Calculated properties

Ce2PtSi2 (space group C2/m) by r²SCAN → unit-cell volume (Z = 4) 451.2 Å³
BaCuSe₂ (space group P4/nmm) by r²SCAN → unit-cell volume 197.1 Å³, number of formula units Z 2
ordered In₀.₅Al₁.₅O₃ (space group Cm) by PBEsol → unit-cell volume (20 atoms) 211.8 Å³
CeFe₃Pd₁₂ (space group R3̄m) by r²SCAN → unit-cell volume (hexagonal axes, Z = 3) 729.6 Å³
α-W by PBE → unit-cell volume 32.33 Å³, number of atoms in the cell 2, volume per atom 16.17 Å³
RbK₂NaBr₄ (space group P2/m) by rSCAN → unit-cell volume (8 atoms) 280.7 Å³
Sr₃SiO₅ (space group P4/ncc) by r²SCAN+rVV10 → unit-cell volume 510.8 Å³, number of atoms in the cell 36
In₃GaS₃Se₃ (space group R3) by SevenNet-l3i5 (machine-learned potential) → unit-cell volume (hexagonal axes) 716.0 Å³, number of atoms in the cell 30
RbCrH₄ (space group R3m) by r²SCAN → unit-cell volume (hexagonal axes, 54 atoms) 922.3 Å³
MgGaAl3 (space group P21/m) by r²SCAN → unit-cell volume 181.3 Å³, number of formula units Z 2
Ag₂FeCuP₂O₈ (space group P4̄) by PET-OMat-S (machine-learned potential) (remark: doubtful: it relaxed to a cell whose proportions differ from the given one's by over 8%) → unit-cell volume 199.9 Å³, number of atoms in the cell 14, volume per atom 14.28 Å³
AgBe2Cl6 (space group C2/c) by r²SCAN → unit-cell volume (Z = 4) 778.7 Å³